DFT results

[PBEsol] L12 FePt3 in Pm-3m (remark: not the ground state): cell volume = 57.34 Å³, number of atoms in the cell = 4, volume per atom = 14.33 Å³
[PET-OMat-S (machine-learned potential)] intermetallic V6AlSn in Amm2: cell volume (Z = 2) = 234.8 Å³
[r²SCAN] Si4O7Te in P-3: cell volume (Z = 6) = 1466 Å³, volume per atom = 20.36 Å³
[GFN1-xTB (tight binding)] Mo4S3Se4Te in Pm (remark: doubtful: it relaxed to a cell whose proportions differ from the given one's by over 8%): cell volume = 229.6 Å³, number of formula units Z = 1
[rSCAN] intermetallic GaAg3 in Pm-3m: cell volume = 67.59 Å³, number of formula units Z = 1
[r²SCAN] rubidium tribromide in P21: cell volume (Z = 2) = 299.9 Å³
[LDA] strontium tin ruthenium oxide (Sr2SnRuO6) in I4/m: cell volume (20 atoms) = 247.2 Å³
[PBE0] monoclinic lithium metaborate: cell volume (16 atoms) = 152.6 Å³
[PET-OMat-S (machine-learned potential)] intermetallic TiLi in P4/nmm: cell volume = 73.72 Å³, number of atoms in the cell = 4
[CHGNet 0.3.0 (machine-learned potential)] Fe5Si3 in P63/mcm: cell volume (Z = 2) = 177.9 Å³
[LDA] LaIn3 in Pm-3m: cell volume = 100.3 Å³, number of formula units Z = 1
[MS-B86bl] FeCuS in P4/nmm: cell volume = 81.22 Å³, number of formula units Z = 2
[PBEsol] indium aluminum antimonide (In3AlSb4) in P3m1: cell volume = 265.7 Å³, number of formula units Z = 1
[PBEsol] sodium indium sulfide (NaInS2) in R-3m: cell volume (hexagonal axes, 12 atoms) = 248.7 Å³
[HSE06] CrVO4-type indium orthophosphate: cell volume = 294.5 Å³, number of atoms in the cell = 24
[r2SCAN+SOC] BaSi6N8O in Imm2: cell volume = 381.9 Å³, number of atoms in the cell = 32